Calculated properties

| Formula | Symmetry | System | Theory | c-axis lattice thermal conductivity at 300 K from the Boltzmann transport equation with r2SCAN [W/m·K] |
|---|---|---|---|---|
| In2Ga3O6N | R3m, no. 160 | temperature: 300 | r2SCAN | 14.58 |
| Pt2TiO6 | P4_2/mnm, no. 136 | temperature: 300 | r2SCAN | 33.89 |